PtHg4Cu3 in Pmmm
functional: SevenNet-0 (machine-learned potential)
conventional cell volume (Z = 1): 139.8 Å³

ZnPtPdSc in No. 216
functional: r²SCAN
cell volume: 252.3 Å³
number of atoms in the cell: 16